Calculated properties

r²SCAN predicts that IrPdAl2 (P4/mmm, tetragonal) has a palladium electric field gradient (Vzz) of 2.75 ×10²¹ V/m², a palladium electric field gradient (EFG) asymmetry parameter of 0.00, an unsigned quadrupole coupling constant (QCC) of Pd of 43.9 MHz, a highest nuclear quadrupole resonance frequency of palladium of 13.2 MHz, an aluminum electric field gradient (Vzz) of -1.34 ×10²¹ V/m² and an aluminum electric field gradient (EFG) asymmetry parameter of 0.98. r²SCAN predicts that La2RhPt7Ge (Amm2, orthorhombic) has a lanthanum electric field gradient (Vzz) of 5.91 ×10²¹ V/m², a lanthanum electric field gradient (EFG) asymmetry parameter of 0.20, an unsigned quadrupole coupling constant (QCC) of La of 29.4 MHz and a highest nuclear quadrupole resonance frequency of lanthanum of 6.28 MHz. r²SCAN gives SrPt4Si4 (I4/m) a strontium electric field gradient (Vzz) of 7.73 ×10²¹ V/m², a strontium electric field gradient (EFG) asymmetry parameter of 0.00, an unsigned quadrupole coupling constant (QCC) of Sr of 57.0 MHz, a highest nuclear quadrupole resonance frequency of strontium of 9.50 MHz, a silicon electric field gradient (Vzz) of 2.12 ×10²¹ V/m² and a silicon electric field gradient (EFG) asymmetry parameter of 0.19. r²SCAN+rVV10 predicts that Tl3PaGe2Te6 (C2/m, monoclinic) has a protactinium electric field gradient (Vzz) of 10.9 ×10²¹ V/m², a protactinium electric field gradient (EFG) asymmetry parameter of 0.10, a germanium electric field gradient (Vzz) of -1.72 ×10²¹ V/m², a germanium electric field gradient (EFG) asymmetry parameter of 0.10, an unsigned quadrupole coupling constant (QCC) of Ge of 8.13 MHz and a highest nuclear quadrupole resonance frequency of germanium of 1.35 MHz.